Simulation summary

formula  symmetry  system  method  remark  result
GeO2  -  In migration by the interstitial mechanism, α-quartz, charge +3  HSE06 hybrid DFT  this method missed its lab check  diffusion barrier along [0 0 1] 0.42 eV
SiC  -  interstitial In diffusion, 3C, 3+ charge state  HSE06 hybrid DFT  this method missed its lab check  barrier to long-range migration in 3D 3.70 eV
BeO  P6_3mc, hexagonal  interstitial Ta diffusion, wurtzite, 5+ charge state  HSE06 hybrid DFT  r2SCAN's barrier changed by +0.32 eV from the smaller supercell to the larger, so it may not be converged in the cell's size; In r2SCAN another form that isn't compact lies up to 0.2 eV below the one that the barrier counts from  migration barrier within the (0 0 1) plane 2.12 eV
GaSb  F-43m, cubic  interstitial Co diffusion, zinc-blende, 1+ charge state, unpaired electrons: 2  r2SCAN meta-GGA  The search reached its limit of time before it had tried every likely hop, so a lower path is likelier than usual  E_mig for 3D diffusion 0.43 eV
MgO  Fm-3m  F migration by the interstitial mechanism, rock-salt, charge +1  r2SCAN meta-GGA  At the highest saddle the closed shell isn't the lowest electronic state  E_mig for 3D diffusion 2.46 eV
C  -  interstitial Ag diffusion, diamond-cubic, neutral charge state, unpaired electrons: 3  HSE06 hybrid DFT  If the spin changes on the way, to 1 unpaired electrons, the barrier in r2SCAN could be as low as 4.51 eV; If the spin changes on the way, to 1 unpaired electrons, the barrier in HSE06 could be as low as 4.36 eV  barrier to long-range migration in 3D 6.07 eV
GaN  -  interstitial F diffusion, wurtzite, 1- charge state  HSE06 hybrid DFT  this method missed its lab check  diffusion barrier along [0 0 1] 2.05 eV
Al5Y3O12  Ia-3d, cubic  interstitial Mo diffusion, garnet, 3+ charge state, unpaired electrons: 3  HSE06 hybrid DFT  -  E_mig for 3D diffusion 1.70 eV